Calculated properties

V6Mo5Ir (Immm) by r2SCAN meta-GGA → total magnetization 0.00 μB per formula unit
TiCuSi (P4/nmm) by DFT-LDA → total magnetic moment 0.00 μB per formula unit
YBi3Cr4O14 (R-3m) by r2SCAN meta-GGA (remark: another spin order may be lower) → magnetic moment per formula unit 8.01 μB
CuCdPS4 (P-42c) by r2SCAN meta-GGA → net moment per formula unit 0.00 μB
ZnFeO2 (P4/mmm) by PW91 (remark: another spin order may be lower) → net moment 4.01 μB/formula unit
Ag8Cd3MnGe4Te8Se8 (C2) by r2SCAN+rVV10 (remark: the magnetic order is undecided) → magnetic moment 5.00 μB per formula unit
Sm2Mn3Sb4S12 (C2/m) by vdW-DF3-opt2 (remark: in its own antiferromagnetic order; 4f moments left out) → total spin moment per formula unit 0.00 μB
Co4N (Pm-3m) by r2SCAN meta-GGA → magnetic moment 6.75 μB/formula unit
Li2Si6O13 (Aem2) by r2SCAN+rVV10 → total magnetic moment 0.00 μB/formula unit
Mn3Ni2 (P4/mmm) by HSE06 hybrid DFT → magnetic moment 14.05 μB/formula unit
TlWF6 (R-3m) by HSE06 hybrid DFT → net moment per formula unit 1.00 μB
Mn2SbBi (P-6m2) by PW91 → total spin moment 6.79 μB per formula unit
NaTi3RuV2O14 (Cm) by r2SCAN+U (remark: the magnetic order is undecided) → net moment 0.00 μB/formula unit
YHf3N4 (R-3m) by r2SCAN meta-GGA → total magnetic moment 0.00 μB/formula unit
YInTe (P4/nmm) by r2SCAN+rVV10 → total magnetic moment per formula unit 0.00 μB
Ca3AlSi3 (C2/m) by r2SCAN meta-GGA → magnetic moment 0.00 μB per formula unit
YGaI6 (R3) by r2SCAN+rVV10 → total spin moment per formula unit 0.00 μB
P4N3Cl11 (P1) by r2SCAN meta-GGA → total magnetic moment 0.00 μB/formula unit
Li2MgCl4 (Cmmm) by r2SCAN meta-GGA → net moment 0.00 μB/formula unit
MnAu5 (Cmmm) by HSE06 hybrid DFT (remark: other calculations of this phase find no net moment) → total spin moment 4.71 μB/formula unit
MnSnSiO6 (P312) by r2SCAN+U → total magnetic moment 0.00 μB per formula unit
FeSeI (P21/c) by r2SCAN+rVV10 → magnetic moment 0.00 μB/formula unit
CrP4 (C2/c) by LAK → total magnetization 2.0 μB per formula unit
HfTiN2 (P63/mmc) by r2SCAN meta-GGA → net moment 0.00 μB/formula unit